DFT results

[r2SCAN meta-GGA] fluorite-type lutetium dihydride: conventional cell volume = 124.3 Å³, number of atoms in the cell = 12
[r2SCAN meta-GGA] manganese monogermanide in P63/mmc, no. 194: conventional cell volume (4 atoms) = 65.12 Å³